DFT results

Task: estimate the r²SCAN result for Ca4GaNbO8 (P21/c).
Answer: effective mass of electrons 5.40 m₀

Q: What does r2SCAN+rVV10 give for Ba2MgAg3Sb4 (P-4m2)?
A: The unscreened free-electron (Drude) plasma energy is 4.14 eV, the minimum unscreened ħω_p over polarizations is 0.32 eV, the lowest plasmon energy ħω_pl is 11.28 eV, the solar absorptance of an opaque sample is 54 %, the light transmittance τ_v of a 10 nm layer is 32 % and the spectral width of the indefinite-permittivity range is 0.84 eV.

Task: estimate the r²SCAN result for La3Cu2Ga (Cmmm).
Answer: ρ × λ (worst axis) 20.6 ×10⁻¹⁶ Ω m²

Q: What does HSE give for Sr3Ga3Ge2SbO14 (P321)?
A: The calculated min. direct gap is 5.15 eV, the calculated E_g (with SOC) is 5.04 eV and the calculated direct gap E_g,dir with spin-orbit coupling included is 5.16 eV.

Q: What does r2SCAN+rVV10 give for Cu2MnGaTe4 (I-42m)?
A: The intraband plasma frequency is 2.67 eV, the root-mean-square Fermi velocity is 4.63 ×10⁵ m/s, the ρλ is 35.8 ×10⁻¹⁶ Ω m², the ħω_p,min is 2.66 eV, the maximum Drude plasma frequency is 2.67 eV and the ρλ product along the best axis is 35.7 ×10⁻¹⁶ Ω m².

Task: estimate the HSE06+BSE result for anatase-type ZrO2 (I41/amd) (+2.4% biaxial strain in the (110) plane).
Answer: lowest direct exciton binding energy 0.541 eV, lowest optically allowed excitonic transition energy 5.139 eV and refractive index at λ = 589 nm from the Bethe–Salpeter equation 2.155
Measurements on unstrained ZrO2 (phase not stated) find a refractive index of 2.19 (average index).

Q: What does r²SCAN give for Ce4TiO4Te4 (C2/m)?
A: The DOS at E_F with SOC is 0.69 per eV per atom.

Task: estimate the r2SCAN+rVV10 with HSE06 band edges result for P63/mmc MnAs(10-10) on I-42d CuInS2(110) (remark: this method failed a lab check: a barrier's change between two metals on one substrate).
Answer: n-type Schottky barrier 0.543 eV and p-type Schottky barrier 0.645 eV

Task: estimate the r²SCAN result for orthorhombic Gd2TiO5.
Answer: α_V/3 at 300 K 7.4 ppm/K, mean coefficient of linear thermal expansion from 300 to 1000 K 8.5 ppm/K, α_L (full QHA, 300 K) 7.6 ppm/K, Grüneisen parameter γ at 300 K 1.31, thermal pressure coefficient at 300 K 3.1 MPa/K and ZPE-induced relative change in equilibrium volume 0.62 % of volume

Q: What does r²SCAN give for half-Heusler TaCoSn?
A: The static k value is 29.5.

Q: What does r²SCAN give for TiPtCu2 (P21/m)?
A: The formation energy per atom is -0.47 eV/atom.

Q: What does r²SCAN give for the (1 0 1) face of Mg4Rh3Cu (I4/mmm) (top layer Cu, then Mg)?
A: The work function φ is 4.13 eV.

Q: What does r²SCAN give for Ti2AlC (R-3m)?
A: The formation energy per atom is -0.71 eV/atom.

Task: estimate the r²SCAN result for VCo3Ni4 (I4/mmm).
Answer: K_0 210 GPa

Q: What does r2SCAN with HSE06 band edges give for Li_Zn in tetragonal Zn2TiO4 (Wyckoff position 4a at (0, 0.24, 0), chemical potentials most favourable to the defect) (remark: further charges may be stable)?
A: The formation energy (charge +1, Fermi level at VBM) is 2.28 eV, the formation energy (charge 0, Fermi level at VBM) is 1.47 eV and the formation energy (charge -1, Fermi level at VBM) is 2.16 eV.

Task: estimate the r2SCAN+rVV10 result for the TiN (001)/β-gallia-type Al2O3 (100) interface.
Answer: interface spacing 2.91 Å

Task: estimate the r2SCAN+rVV10 with HSE06 band edges result for an Ag (111)/CaZnF4 (112) stack (remark: this method failed a lab check: a barrier's change between two metals on one substrate).
Answer: n-type Schottky barrier 2.47 eV and p-type Schottky barrier 5.35 eV

Task: estimate the r2SCAN+U result for Sr2CeTaO6 (P21/c).
Answer: ⟨V_Bader⟩(Sr) 16.8 Å³, ⟨V_Bader⟩(Ce) 17.4 Å³, ⟨V_Bader⟩(Ta) 9.0 Å³ and ⟨V_Bader⟩(O) 14.8 Å³

Task: estimate the r2SCAN+rVV10 with HSE06 band edges result for Fm-3m LiCl(100) on P-3m1 BaMg2Bi2(0001).
Answer: valence-band offset (LiCl minus BaMg2Bi2) -4.87 eV and conduction-band offset (LiCl minus BaMg2Bi2) 2.45 eV

Q: What does r²SCAN give for ZrAu3Zn6 (P21/m)?
A: The ⟨V_Bader⟩(Zr) is 15.4 Å³, the ⟨V_Bader⟩(Au) is 22.4 Å³ and the ⟨V_Bader⟩(Zn) is 13.9 Å³.

Task: estimate the r²SCAN result for K3LiMo2O8 (P-3m1).
Answer: energy separation ΔE to the next valence band 0.02 eV

Task: estimate the r2SCAN+rVV10 result for Na3TlCl4 (Pmmm).
Answer: hole effective mass along the b axis 0.28 m₀, m_h* (∥ c) 1.1 m₀ and m_h* (∥ a) 8.3 m₀

Q: What does GGA-PBEsol give for Sr4GeS5 (I4) (at p = 2 GPa)?
A: The atomic volume is 24.7 Å3/atom.

Q: What does r2SCAN+rVV10 give for Al(111) on TiN(001) (rock salt structure) (remark: this method failed its lab check)?
A: The reversible work per unit area to separate the interface into two free surfaces is 1.28 J m⁻², the interfacial work of adhesion (bounded above by 2γ of the metal) is 1.28 J m⁻² and the wetting angle θ is 76 deg.